Cs2CuMnCl6 (space group I4/mmm)
functional: r2SCAN
modulus of elasticity in shear: 17 GPa
Young's modulus (Y): 41 GPa

ruthenium boride (RuB4) (space group Pmmn)
functional: r2SCAN
modulus of elasticity in shear: 207 GPa
Young's modulus (Y): 498 GPa
Poisson's ratio σ: 0.20
crystal density: 5.94 g cm⁻³
bulk modulus of elasticity: 278 GPa
Ranganathan–Ostoja-Starzewski anisotropy index: 0.70

magnesium zinc zirconium oxide (MgZnZrO4) (space group Imma)
functional: r2SCAN
modulus of elasticity in shear: 74.4 GPa
Young's modulus (Y): 192 GPa
Poisson's ratio σ: 0.29
crystal density: 4.95 g cm⁻³
bulk modulus of elasticity: 151 GPa
Ranganathan–Ostoja-Starzewski anisotropy index: 0.52

CrCoAs (space group Pnma)
functional: r2SCAN
modulus of elasticity in shear: 68.9 GPa
Young's modulus (Y): 175 GPa
Poisson's ratio σ: 0.27
crystal density: 7.73 g cm⁻³
bulk modulus of elasticity: 128 GPa
Ranganathan–Ostoja-Starzewski anisotropy index: 0.14

LaCoHf2N4 (space group Cmcm)
functional: r2SCAN
modulus of elasticity in shear: 116 GPa
Young's modulus (Y): 294 GPa
Poisson's ratio σ: 0.26
crystal density: 10.1 g cm⁻³
bulk modulus of elasticity: 208 GPa
Ranganathan–Ostoja-Starzewski anisotropy index: 0.11

TlTe (space group I4/mcm)
functional: r2SCAN+rVV10
modulus of elasticity in shear: 15.2 GPa
Young's modulus (Y): 39.6 GPa
Poisson's ratio σ: 0.30
crystal density: 8.46 g cm⁻³
bulk modulus of elasticity: 33.0 GPa
Ranganathan–Ostoja-Starzewski anisotropy index: 0.76
experiment: density = 8.42 g/cm³ (tetragonal)

Ta2VCr3 intermetallic (space group R-3m)
functional: r2SCAN
modulus of elasticity in shear: 99.3 GPa
Young's modulus (Y): 263 GPa
Poisson's ratio σ: 0.32
crystal density: 11.3 g cm⁻³
bulk modulus of elasticity: 248 GPa
Ranganathan–Ostoja-Starzewski anisotropy index: 0.04

C11H12O5S (space group P-1)
functional: r2SCAN+rVV10
modulus of elasticity in shear: 5.8 GPa
Young's modulus (Y): 15.4 GPa
Poisson's ratio σ: 0.33
crystal density: 1.59 g cm⁻³
bulk modulus of elasticity: 13.4 GPa
Ranganathan–Ostoja-Starzewski anisotropy index: 3.2

V4Ru5Ir intermetallic (space group C2/m)
functional: r2SCAN
modulus of elasticity in shear: 126 GPa
Young's modulus (Y): 330 GPa
Poisson's ratio σ: 0.31
crystal density: 11.1 g cm⁻³
bulk modulus of elasticity: 284 GPa
Ranganathan–Ostoja-Starzewski anisotropy index: 0.25

BaMg2Zn2 intermetallic (space group I4/mmm)
functional: r2SCAN
modulus of elasticity in shear: 14.2 GPa
Young's modulus (Y): 37.5 GPa
Poisson's ratio σ: 0.32
crystal density: 4.04 g cm⁻³
bulk modulus of elasticity: 35.1 GPa
Ranganathan–Ostoja-Starzewski anisotropy index: 2.0

titanium tantalum boride (TiTa3B8) (space group P6/mmm)
functional: r2SCAN
modulus of elasticity in shear: 232 GPa
Young's modulus (Y): 553 GPa
Poisson's ratio σ: 0.19
crystal density: 10.5 g cm⁻³
bulk modulus of elasticity: 300 GPa
Ranganathan–Ostoja-Starzewski anisotropy index: 0.23

BaCa2(CO3)2F2 (space group Cmcm)
functional: r2SCAN
modulus of elasticity in shear: 33.7 GPa
Young's modulus (Y): 86.5 GPa
Poisson's ratio σ: 0.28
crystal density: 3.63 g cm⁻³
bulk modulus of elasticity: 63.8 GPa
Ranganathan–Ostoja-Starzewski anisotropy index: 0.16
experiment: density = 3.6 g/cm³ (podlesnoite, calculated from X-ray cell)

Sr3Au11 intermetallic (space group Immm)
functional: r2SCAN
modulus of elasticity in shear: 20.9 GPa
Young's modulus (Y): 57.9 GPa
Poisson's ratio σ: 0.39
crystal density: 12.9 g cm⁻³
bulk modulus of elasticity: 85.6 GPa
Ranganathan–Ostoja-Starzewski anisotropy index: 0.30

Ti9Ga2Al intermetallic (space group P4/mmm)
functional: r2SCAN
modulus of elasticity in shear: 67.0 GPa
Young's modulus (Y): 168 GPa
Poisson's ratio σ: 0.25
crystal density: 5.07 g cm⁻³
bulk modulus of elasticity: 111 GPa
Ranganathan–Ostoja-Starzewski anisotropy index: 1.0

CdZn7Se8 (space group F-43m)
functional: r2SCAN
modulus of elasticity in shear: 27 GPa
Young's modulus (Y): 71 GPa

lead zirconium oxide (PbZrO4) (space group I41/a)
functional: r2SCAN
modulus of elasticity in shear: 42 GPa
Young's modulus (Y): 116 GPa

Zr2Rh3Pd3 intermetallic (space group Pmmm)
functional: r2SCAN
modulus of elasticity in shear: 96 GPa
Young's modulus (Y): 248 GPa

Th2Ni2InBi intermetallic (space group R3m)
functional: r2SCAN
modulus of elasticity in shear: 47 GPa
Young's modulus (Y): 121 GPa

ordered NiGe0.25Si0.75 (space group P21/m)
functional: r2SCAN
modulus of elasticity in shear: 84.4 GPa
Young's modulus (Y): 218 GPa
Poisson's ratio σ: 0.29
crystal density: 6.64 g cm⁻³
bulk modulus of elasticity: 171 GPa
Ranganathan–Ostoja-Starzewski anisotropy index: 1.7

strontium indium silicide (Sr5InSi2) (space group I4/mcm)
functional: r2SCAN
modulus of elasticity in shear: 19.9 GPa
Young's modulus (Y): 49.0 GPa
Poisson's ratio σ: 0.23
crystal density: 3.62 g cm⁻³
bulk modulus of elasticity: 30.3 GPa
Ranganathan–Ostoja-Starzewski anisotropy index: 0.28

BaMg3GeN4 (space group Cm)
functional: r2SCAN
modulus of elasticity in shear: 75 GPa
Young's modulus (Y): 184 GPa

Rb2Mg3SiAs4 (space group C222)
functional: r2SCAN+rVV10
modulus of elasticity in shear: 18.2 GPa
Young's modulus (Y): 44.9 GPa
Poisson's ratio σ: 0.23
crystal density: 3.58 g cm⁻³
bulk modulus of elasticity: 26.4 GPa
Ranganathan–Ostoja-Starzewski anisotropy index: 1.1

BSeF (space group P3m1)
functional: r2SCAN+rVV10
modulus of elasticity in shear: 27.8 GPa
Young's modulus (Y): 66.5 GPa
Poisson's ratio σ: 0.20
crystal density: 3.81 g cm⁻³
bulk modulus of elasticity: 24.6 GPa
Ranganathan–Ostoja-Starzewski anisotropy index: 9.3

2H-VS2
functional: r2SCAN+rVV10
modulus of elasticity in shear: 29.2 GPa
Young's modulus (Y): 73.2 GPa
Poisson's ratio σ: 0.25
crystal density: 3.59 g cm⁻³
bulk modulus of elasticity: 36.0 GPa
Ranganathan–Ostoja-Starzewski anisotropy index: 6.0

MgZnAs2 (space group Pca21)
functional: r2SCAN+rVV10
modulus of elasticity in shear: 32 GPa
Young's modulus (Y): 82 GPa

NaBC7 (space group Pm)
functional: r2SCAN
modulus of elasticity in shear: 78 GPa
Young's modulus (Y): 190 GPa

praseodymium nickel germanide (PrNiGe) (space group I41md)
functional: r2SCAN
modulus of elasticity in shear: 38 GPa
Young's modulus (Y): 100 GPa

Mn3Fe intermetallic (space group Pmm2)
functional: r2SCAN
modulus of elasticity in shear: 50.9 GPa
Young's modulus (Y): 129 GPa
Poisson's ratio σ: 0.26
crystal density: 6.61 g cm⁻³
bulk modulus of elasticity: 89.4 GPa
Ranganathan–Ostoja-Starzewski anisotropy index: 1.6

Pd6AuIn (space group P-6m2)
functional: r2SCAN
modulus of elasticity in shear: 34.8 GPa
Young's modulus (Y): 97.7 GPa
Poisson's ratio σ: 0.40
crystal density: 12.5 g cm⁻³
bulk modulus of elasticity: 168 GPa
Ranganathan–Ostoja-Starzewski anisotropy index: 0.86

cerium manganese silicide (CeMnSi) (space group P4/nmm)
functional: r2SCAN
modulus of elasticity in shear: 48.3 GPa
Young's modulus (Y): 115 GPa
Poisson's ratio σ: 0.19
crystal density: 5.88 g cm⁻³
bulk modulus of elasticity: 61.3 GPa
Ranganathan–Ostoja-Starzewski anisotropy index: 0.32

thulium rhodium boride (TmRhB4) (space group Pbam)
functional: r2SCAN
modulus of elasticity in shear: 160 GPa
Young's modulus (Y): 388 GPa
Poisson's ratio σ: 0.22
crystal density: 8.77 g cm⁻³
bulk modulus of elasticity: 228 GPa
Ranganathan–Ostoja-Starzewski anisotropy index: 0.23

titanium iron sulfide (Ti6FeS2) (space group P-62m)
functional: r2SCAN
modulus of elasticity in shear: 84.0 GPa
Young's modulus (Y): 211 GPa
Poisson's ratio σ: 0.26
crystal density: 5.21 g cm⁻³
bulk modulus of elasticity: 146 GPa
Ranganathan–Ostoja-Starzewski anisotropy index: 0.13